Simulation summary

With r2SCAN+rVV10, we obtain for tetragonal La4Sb2N (space group I4/mmm, #139) a volume of the unit cell of 409.8 Å³ and a number of atoms in the cell of 14. With PET-OMAD-S (machine-learned potential), we obtain for rhombohedral Ga4Al3P7 (space group R3m, #160) a volume of the unit cell (hexagonal axes, Z = 3) of 850.9 Å³. Calculations on NbV2 (space group Fd-3m) with r2SCAN meta-GGA yield a volume of the unit cell of 361.9 Å³ and a number of atoms in the cell of 24. Calculations on tetragonal TiPtAuCu (space group I-4m2, #119) with r2SCAN meta-GGA yield a volume of the unit cell of 118.3 Å³, a number of formula units Z of 2 and a volume per atom of 14.78 Å³. Calculations on orthorhombic CsTa2WTeSe3S2 (space group Pmm2, #25) with r2SCAN meta-GGA yield a volume of the unit cell of 1135 Å³ and a number of atoms in the cell of 40. Calculations on 2H-SiC with SevenNet-0 (machine-learned potential) yield a volume of the unit cell of 41.99 Å³ and a number of formula units Z of 2. With DFT (PBEsol), we obtain for Na2WO4 (space group I-42m) a volume of the unit cell of 266.6 Å³ and a number of atoms in the cell of 14. With r2SCAN+rVV10, we obtain for monoclinic CaAl3(NO2)F12 (space group C2/m, #12) a volume of the unit cell (Z = 2) of 524.8 Å³ and a volume per atom of 13.81 Å³. With rVV10, we obtain for Sn3S4Te2 (space group P3m1) a volume of the unit cell (9 atoms) of 239.6 Å³. Calculations on Ba4O3F (space group Pm-3m) with r2SCAN-L yield a volume of the unit cell (Z = 1) of 167.9 Å³. With r2SCAN meta-GGA, we obtain for Hf5C2 (space group Cm) a volume of the unit cell (126 atoms) of 2153 Å³. With r2SCAN+U, we obtain for RaNp2F11 (space group Ibam) a volume of the unit cell of 1151 Å³ and a number of atoms in the cell of 56. With DFT (PBE), we obtain for orthorhombic PrLa3Fe5Sb8 (space group Amm2, #38) a volume of the unit cell of 820.4 Å³ and a number of atoms in the cell of 34. Calculations on tetragonal Sn2Cd2S3Se (space group P4/mmm, #123) with r2SCAN meta-GGA yield a volume of the unit cell of 184.0 Å³ and a number of atoms in the cell of 8. With r2SCAN meta-GGA, we obtain for KPtGe2 (space group Cmcm) a volume of the unit cell of 373.6 Å³ and a number of formula units Z of 4. Calculations on Zn2SiO4-III with HSE06 hybrid DFT yield a volume of the unit cell (28 atoms) of 352.5 Å³ and a volume per atom of 12.59 Å³. Calculations on orthorhombic NaCuZr2Se5 (space group Cmcm, #63) with r2SCAN meta-GGA yield a volume of the unit cell of 865.4 Å³ and a number of atoms in the cell of 36. Calculations on Ba4ZrSn3O12 (space group Im-3m) with DFT (PBE) yield a volume of the unit cell (40 atoms) of 592.0 Å³. With HSE06 hybrid DFT, we obtain for cubic MgRh2Si (space group Fm-3m, #225) a volume of the unit cell of 209.0 Å³ and a number of formula units Z of 4. With PET-OMat-S (machine-learned potential), we obtain for tetragonal Hf5ZrCo4 (space group P4/mmm, #123) a volume of the unit cell of 170.5 Å³ and a number of atoms in the cell of 10. With r2SCAN meta-GGA, we obtain for cubic MnIn4 (space group Im-3m, #229) a volume of the unit cell (10 atoms) of 242.4 Å³ and a volume per atom of 24.24 Å³. With r2SCAN meta-GGA, we obtain for LaMgRu (space group Cmce) a volume of the unit cell (Z = 8) of 578.2 Å³ and a volume per atom of 24.09 Å³. With optB88-vdW, we obtain for hexagonal WZrSe4 (space group P-6m2, #187) a volume of the unit cell (6 atoms) of 143.4 Å³. With r2SCAN meta-GGA, we obtain for orthorhombic Sc4As3Se (space group Cmmm, #65) a volume of the unit cell (Z = 2) of 327.4 Å³. Calculations on LaAcO2Te (space group Cmcm) with r2SCAN+rVV10 yield a volume of the unit cell of 465.4 Å³ and a number of atoms in the cell of 20. Calculations on rhombohedral La8Rh3IrAu4 (space group R-3m, #166) with r2SCAN meta-GGA yield a volume of the unit cell (hexagonal axes, 48 atoms) of 1332 Å³. With r2SCAN+rVV10, we obtain for triclinic SbAsBr5F3 (space group P1, #1) a volume of the unit cell (Z = 1) of 275.3 Å³ and a volume per atom of 27.53 Å³. Calculations on rhombohedral Na2GeTeO6 (space group R-3, #148) with r2SCAN meta-GGA yield a volume of the unit cell (hexagonal axes, Z = 3) of 312.9 Å³. Calculations on trigonal AgIn2SnBi (space group P3m1, #156) with HSE06 hybrid DFT yield a volume of the unit cell of 138.7 Å³, a number of atoms in the cell of 5 and a volume per atom of 27.73 Å³. Calculations on rock-salt PaC with DFT (PBEsol) yield a volume of the unit cell of 127.0 Å³ and a number of atoms in the cell of 8. Calculations on monoclinic Ba2ZnPAs (space group P21/m, #11) with PET-OMAD-S (machine-learned potential) yield a volume of the unit cell (10 atoms) of 304.3 Å³. Calculations on triclinic CuMo2O7 (space group P-1, #2) with r2SCAN+U yield a volume of the unit cell of 281.8 Å³ and a number of atoms in the cell of 20.